Calculated properties

Within PBEsol0, GeCl3 in R-3 is found to have a calculated E$_{gap}$ of 5.54 eV.
Within HISS, the Ta-Zr-Mn compound TaZr$_{2}$Mn in Immm, no. 71 (in the TaNb$_{2}$Mn lattice) is found to have a calculated E$_{gap}$ of 0.00 eV.
Within HSE06, KZr$_{2}$F$_{8}$ (potassium zirconium fluoride) in C2/m, no. 12 is found to have a calculated E$_{gap}$ of 0.00 eV.
CaPd2Bi2 in P21/m was studied in HSE06, where its calculated E$_{gap}$ equals 0.00 eV. Experiment gives CaPd2Bi2 (CaBe2Ge2 type, P4/nmm) a band gap of 0 eV (a metal, no gap).